Simulation summary

With DFT (PBEsol), we obtain for hexagonal Sc$_3$Ru$_2$IrAl$_3$ (space group P-62m) a conventional cell volume of 150.0 Å³ and a number of atoms in the cell of 9. Calculations on RuCoNiGe6 (space group C2) with DFT (PBEsol) yield a conventional cell volume (18 atoms) of 277.6 Å³. Calculations on ZrTi5O2 (space group Imm2) with SevenNet-l3i5 (machine-learned potential) (remark: doubtful: the cells may differ in a second way, such as a distortion that only some of them made, so their differences needn't come from the stated change) yield a conventional cell volume of 233.7 Å³ and a number of atoms in the cell of 16. With DFT-LDA, we obtain for L21 MnCo$_2$Sn a conventional cell volume of 198.8 Å³, a number of atoms in the cell of 16 and a volume per atom of 12.43 Å³. Calculations on trigonal Sr$_3$Ti$_2$SnO$_9$ (space group P-3m1) with DFT (PBEsol) yield a conventional cell volume (Z = 1) of 184.5 Å³ and a volume per atom of 12.30 Å³. Calculations on hexagonal LaCu$_2$ (space group P6/mmm) with DFT (PBEsol) yield a conventional cell volume of 59.68 Å³ and a number of formula units Z of 1. With r²SCAN+rVV10, we obtain for tetragonal K$_5$ScS$_4$ (space group I-4) a conventional cell volume (Z = 2) of 663.2 Å³. Calculations on monoclinic TiW$_3$ (space group P2/m) with r2SCAN meta-GGA yield a conventional cell volume (Z = 1) of 63.45 Å³ and a volume per atom of 15.86 Å³. With r²SCAN+rVV10, we obtain for monoclinic CaGaF$_5$ (space group C2/c) a conventional cell volume of 386.4 Å³ and a number of atoms in the cell of 28. Calculations on monoclinic CaSc$_4$In$_2$S$_8$ (space group Pm) with r²SCAN+rVV10 yield a conventional cell volume (15 atoms) of 340.9 Å³ and a volume per atom of 22.73 Å³. Calculations on cubic perovskite KMgF$_3$ with r2SCAN meta-GGA yield a conventional cell volume (Z = 1) of 62.59 Å³. Calculations on CdGeN2 (space group P3m1) with DFT (PBEsol) yield a conventional cell volume (4 atoms) of 53.65 Å³. With MEAM (force field), we obtain for ω-Zr (space group P6/mmm) a conventional cell volume of 70.14 Å³ and a number of atoms in the cell of 3. With vdW-DF2, we obtain for tetragonal ReNi$_8$ (space group I4/mmm) a conventional cell volume of 218.3 Å³, a number of formula units Z of 2 and a volume per atom of 12.13 Å³. Calculations on rhombohedral Sr$_2$RhCu (space group R3m) with r²SCAN+rVV10 yield a conventional cell volume (hexagonal axes) of 366.7 Å³ and a number of atoms in the cell of 12. Calculations on rhombohedral KNa$_2$Au$_3$BiSb (space group R3m) with HSE06 hybrid DFT yield a conventional cell volume (hexagonal axes, 24 atoms) of 659.3 Å³. With MS0, we obtain for tetragonal TlAlSe$_2$ (space group I4/mcm) a conventional cell volume of 431.0 Å³ and a number of atoms in the cell of 16. Calculations on hexagonal ZnTe (space group P6$_3$mc) with bond-order (force field) yield a conventional cell volume (Z = 2) of 109.6 Å³. Calculations on CsCl-type LaAg with MACE-MPA-0 (machine-learned potential) yield a conventional cell volume (2 atoms) of 56.27 Å³. With r²SCAN+rVV10, we obtain for monoclinic Pb$_2$OsBr$_6$ (space group P2$_1$/c) a conventional cell volume (Z = 2) of 499.1 Å³. Calculations on monoclinic Sc$_2$Te (space group C2/m) with DFT (PBEsol) yield a conventional cell volume (Z = 8) of 609.9 Å³. With r²SCAN+rVV10, we obtain for tetragonal BaSr$_2$La$_2$YTe$_6$ (space group P-4m2) a conventional cell volume of 841.7 Å³ and a number of formula units Z of 2. With PET-OMAD-S (machine-learned potential), we obtain for orthorhombic Sr$_2$Zr$_2$P$_3$Cl$_3$ (space group Amm2) a conventional cell volume of 475.3 Å³ and a number of formula units Z of 2. Calculations on cubic Cs$_2$LiBiCl$_6$ (space group Fm-3m) with WC yield a conventional cell volume of 1162 Å³ and a number of atoms in the cell of 40. With DFT (PBEsol), we obtain for orthorhombic Ga$_2$Se$_3$ (space group Pbcn) a conventional cell volume of 412.9 Å³ and a number of atoms in the cell of 20. Calculations on tetragonal In$_3$GaBi$_4$ (space group P-4m2) with DFT-LDA yield a conventional cell volume of 280.5 Å³ and a number of formula units Z of 1. Calculations on Na2IrO4 (space group C2/m) with r2SCAN meta-GGA yield a conventional cell volume of 166.5 Å³ and a number of atoms in the cell of 14. Calculations on tetragonal PdCuSbO (space group P4/nmm) with r²SCAN+SOC yield a conventional cell volume (8 atoms) of 145.5 Å³. Calculations on MnCoS (space group F-43m) with DFT (PBE) yield a conventional cell volume of 161.5 Å³ and a number of atoms in the cell of 12. With BLYP+D3(BJ), we obtain for orthorhombic Mg$_5$ZnO$_6$ (space group Amm2) a conventional cell volume (Z = 2) of 268.5 Å³. With PET-OMat-S (machine-learned potential), we obtain for tetragonal Ca$_2$CdZnO$_4$ (space group I-42m) (remark: doubtful: it relaxed to a cell whose proportions differ from the given one's by over 8%) a conventional cell volume of 257.7 Å³ and a number of formula units Z of 2. With r²SCAN+rVV10, we obtain for Ba3Gd2Th5As10 (space group R-3m) a conventional cell volume (hexagonal axes) of 1754 Å³ and a number of atoms in the cell of 60.